DFT-HSE06 gives InCdCrF6 (P312) (remark: without LO-TO splitting) a highest Γ-point phonon frequency of 510 1/cm. Experiment gives NiCr2O4 (phase not stated) a formation enthalpy of -328.42 kcal/mol (298 K). r2SCAN+U gives NiCr2O4 (Ima2) an enthalpy of formation of -2.0 eV/atom.